{"compound": "platinum(II) sulfide", "space_group": "P4₂/m", "system": "substitutional Er impurity at the Pt site (Er_Pt), crystallographic site 2e at (0, 0, 0.25), synthesis conditions most favoring the defect", "method": "r²SCAN with HSE06 band edges", "E_f(q = +1, EF = E_VBM) [eV]": 0.14, "E_f(q = 0, EF = E_VBM) [eV]": 1.35}
{"compound": "Mg2Ta2O7", "space_group": "P-1", "method": "HSE06", "theoretical bandgap energy [eV]": 5.58}
{"compound": "α-tin monoxide", "space_group": "P4/nmm", "system": "substitutional F impurity at the O site adjacent to a substitutional Ga impurity at the Sn site (F_O–Ga_Sn)", "method": "HSE06", "metastable charge-state transition level (2+/+) referenced to the VBM [eV]": 0.50, "metastable charge-state transition level (2+/+) under the CBM [eV]": 0.11}
{"compound": "SrZnSi2", "space_group": "Cmcm", "method": "r²SCAN", "unscreened plasma frequency [eV]": 4.65, "RMS Fermi velocity [×10⁵ m/s]": 8.11, "product of resistivity and mean free path [×10⁻¹⁶ Ω m²]": 20.3, "ħω_p,min [eV]": 2.11, "maximum plasma frequency [eV]": 5.56, "best-axis ρλ [×10⁻¹⁶ Ω m²]": 14.6}
{"compound": "carbon dioxide phase III", "system": "+2.4% strain along the [100] axis, no transverse cell relaxation", "method": "PBEsol+D3", "theoretical Eg (direct) [eV]": 7.120}
{"compound": "Co₂PdSn₄", "space_group": "R3̄m", "method": "HSE06", "remark": "without LO-TO splitting", "highest Γ-point phonon frequency [cm⁻¹]": 222}
{"compound": "BaZrN₂", "space_group": "P4/nmm", "system": "substitutional Al impurity at the Zr site (Al_Zr), at the defect's most favorable μ limit", "method": "r²SCAN with HSE06 band edges", "E_f(q = +2, EF = E_VBM) [eV]": 1.85, "E_f(q = 0, EF = E_VBM) [eV]": 2.21, "E_f(q = -1, EF = E_VBM) [eV]": 2.92}
{"compound": "film of Ba₃Al on a-HfO₂", "method": "r²SCAN", "remark": "a learned potential made the glass; this method failed a lab check: effective work function on HfO₂", "effective gate work function φm,eff [eV]": 3.20}
{"compound": "Fm-3m Rh(111) on R-3c Al2O3(0001), fit 3", "method": "r²SCAN+rVV10", "minimum interfacial distance [Å]": 2.44, "interface dipole Δ [eV]": 0.336}
{"compound": "CsMg4As3", "space_group": "P4/mmm", "method": "MACE-MPA-0 (machine-learned potential)", "Voigt–Reuss–Hill shear modulus [GPa]": 14.97, "Hill Young's modulus EH [GPa]": 36.99, "stiffness matrix element C11 [GPa]": 63.58, "stiffness matrix element C12 [GPa]": 16.29, "stiffness matrix element C13 [GPa]": 6.77, "stiffness matrix element C33 [GPa]": 34.95}
{"compound": "BaMgVF₇", "space_group": "P2₁/c", "method": "r²SCAN+U", "hydrostatic pressure coefficient of the energy gap [meV/GPa]": -6.3, "theoretical band-gap deformation potential dE_g/d ln V [eV]": 0.39, "theoretical change in the smallest direct energy gap per unit volumetric strain [eV]": 0.39, "logarithmic volume derivative of the magnetic moment": 0.02, "bulk modulus [GPa]": 62.1}
{"compound": "CoMn₄O₈", "space_group": "R3̄m", "method": "r²SCAN+U", "incompressibility [GPa]": 110}